{"formula": "hexagonal lithium strontium silver phosphide (LiSr2AgP2)", "sg": "P-6m2, No. 187", "xc": "PBEsol", "remark": "doubtful", "direction-averaged optical dielectric constant": 11.24, "mean long-wavelength refractive index": 3.352}
{"formula": "tetragonal intermetallic TiPd9Sn2", "sg": "P4/mmm, No. 123", "xc": "r2SCAN", "⟨ε2^inter⟩ (800–2500 nm)": 48}
{"formula": "Cu2ZnSnS4", "sg": "I-42m", "case": "Fe substituting for Zn, 1 in 4", "xc": "r²SCAN+rVV10", "substitution energy E_sub [eV]": 0.77}
{"formula": "BaSbO3", "sg": "R-3", "xc": "r²SCAN+rVV10", "net magnetization [μ_B/atom]": 0.00}
{"formula": "monoclinic nickel iron bromide (NiFe2Br8)", "sg": "C2/m, No. 12", "xc": "r²SCAN+U+rVV10", "energy above the hull (EAH) [meV per atom]": 59, "density [g/cc]": 4.19}
{"formula": "triclinic C10H8O4", "sg": "P-1, No. 2", "xc": "r²SCAN+rVV10 shifted to the HSE06 gap", "static refractive index n(0)": 1.92, "optical dielectric constant": 3.67, "RI at 589 nm": 2.04, "double refraction at long wavelengths": 0.700, "refractive-index anisotropy at 589 nm": 0.904, "direct absorption edge (α = 1 μm⁻¹) [eV]": 3.04}
{"formula": "Sr2Ni2OSe2F2", "sg": "I4/mmm", "case": "at 12 GPa", "xc": "PET-OMat-S (machine-learned potential)", "lowest optical-branch frequency at the BZ center (negative for an imaginary mode) [cm⁻¹]": 118.3}
{"formula": "AgZn2BO4", "sg": "I-42m", "case": "electrons", "xc": "HSE06+SOC", "maximum S²σ/τ at room temperature [×10¹⁰ W/(m K² s)]": 2.4, "maximum S²σ/τ at 600 K [×10¹⁰ W/(m K² s)]": 6.6, "maximum S²σ/τ at 900 K [×10¹⁰ W/(m K² s)]": 12}
{"formula": "monoclinic thallium yttrium plutonium selenide (Tl3Y2PuSe6)", "sg": "C2/m, No. 12", "xc": "r²SCAN+rVV10", "net magnetization [μ_B/atom]": 0.42}
{"formula": "cubic double perovskite barium magnesium rhenium oxide", "xc": "r2SCAN", "fractional change in magnetic moment per fractional change in volume": 0.07, "bulk modulus −V(∂P/∂V) [GPa]": 136}
{"formula": "La7Mg", "sg": "Fm-3m", "xc": "r2SCAN", "Re εr at 633 nm wavelength": -19, "imaginary part of the dielectric function at 633 nm": 21}
{"formula": "cubic intermetallic LaYNi4", "sg": "F-43m, No. 216", "xc": "r2SCAN", "ε2 at 3 eV excluding the intraband (Drude) term": 17, "ε2 at 5 eV excluding the intraband (Drude) term": 7.3}
{"formula": "monoclinic PtP2S6", "sg": "C2, No. 5", "case": "v(Pt) defect", "xc": "r²SCAN+rVV10 with HSE06 band edges", "remark": "further charges may be stable", "E(0/2-) - E_VBM [eV]": 1.47, "E_CBM - E(0/2-) [eV]": 0.44, "E(2-/3-) - E_VBM [eV]": 1.72, "E_CBM - E(2-/3-) [eV]": 0.19}
{"formula": "monoclinic intermetallic CoNi3Pd2", "sg": "P2/m, No. 10", "xc": "r2SCAN", "remark": "without LO-TO splitting", "top zone-centre optical mode [cm⁻¹]": 271}
{"formula": "SrCa2LaPt", "sg": "P4/mmm", "case": "neutral Sr vacancy, Sr-rich", "xc": "r2SCAN", "defect formation energy [eV]": 0.98}
{"formula": "tetragonal intermetallic HfZrNb2Sn2", "sg": "I4mm, No. 107", "xc": "r2SCAN", "bulk modulus [GPa]": 133}
{"formula": "TlYV2O8", "sg": "I-4m2", "xc": "HSE06", "calculated direct gap Eg^dir [eV]": 3.13, "calculated band-gap energy (incl. SOC) [eV]": 3.14, "calculated direct band gap with SOC [eV]": 3.14}
{"formula": "Im-3m Nb (110) on top of I-4 ZnGa2Se4 (100)", "xc": "r²SCAN+rVV10", "remark": "this method failed a lab check: work of separation", "work of separation W_sep [J/m2]": 2.06}
{"formula": "Ta2Ni3Si", "sg": "P63/mmc", "case": "(10-12) surface", "xc": "r2SCAN", "WF [eV]": 4.08}
{"formula": "cubic scandium fluoride", "xc": "B3LYP", "remark": "of the electrons alone, at long wavelengths", "index of refraction": 1.42, "n_max − n_min": 0.000, "measured": "refractive index = 1.401 (at 589 nm)"}
{"formula": "triclinic calcium metagermanate", "sg": "P-1, No. 2", "case": "small hole polaron", "xc": "r2SCAN", "polaron self-trapping energy [eV]": 1.03, "level energy relative to the VBM (E − E_VBM) [eV]": 2.88, "strain energy of the distorted lattice [eV]": 1.85}
{"formula": "monoclinic strontium gold gallium phosphide (Sr2AuGaP)", "sg": "P21/m, No. 11", "xc": "r²SCAN+rVV10", "reflectance (λ = 450 nm) [%]": 42, "reflectance (λ = 550 nm) [%]": 33, "reflectance (λ = 633 nm) [%]": 31, "reflectance (λ = 650 nm) [%]": 33}
{"formula": "orthorhombic intermetallic LaZrCu(0 0 1) surface", "sg": "Cmcm, No. 63", "case": "t_film = 12.3 Å", "xc": "r2SCAN", "density of states N(E) averaged over approximately EF ± 0.2 eV [states/eV per atom]": 1.072}
{"formula": "tetragonal hafnium titanium nitride (Hf4TiN4)", "sg": "I4/m, No. 87", "case": "double counting: fixed, bands: r2scan, kelvin: 600", "xc": "r²SCAN+DMFT at 600 K with a fixed double counting", "minimum of the magnetic-ion character at the VBM and at the CBM (DMFT, 0 if gapless or if the gap is set by a wide band) [%]": 0.00}